Computed values

Crystal & Space group & Theory & Result \\
\hline
NiRh$_6$V & I4/mmm, tetragonal & r²SCAN & cell volume 211.0 Å³; number of atoms in the cell 16 \\
Y4InGa3Al8 & I4/mmm & GGA-PBEsol & cell volume (32 atoms) 611.4 Å³ \\
La$_{17}$MoO$_{36}$Sc$_6$ & P1, triclinic & HSE & volume of the unit cell 967.2 Å³; number of formula units Z 1 \\
Hf$_8$N$_5$ & P$\bar{4}$m2, tetragonal & r²SCAN & volume of the unit cell 185.2 Å³; number of atoms in the cell 13 \\
AgAs & P6$_3$/mmc, hexagonal & GGA-PBE & conventional cell volume 81.89 Å³; number of atoms in the cell 4 \\
Cs$_3$Cu$_2$P$_2$Rb & Pm, monoclinic & r2SCAN+D4+SOC & unit cell volume 253.7 Å³; number of formula units Z 1; volume per atom 31.71 Å³ \\
Ge$_4$Hf$_2$Ti$_3$ & P2$_1$/c, monoclinic & r²SCAN & unit cell volume (18 atoms) 301.9 Å³ \\
In2O3 & C2/m & SevenNet-0 (machine-learned potential) & unit cell volume 383.7 Å³; number of formula units Z 6; volume per atom 12.79 Å³ \\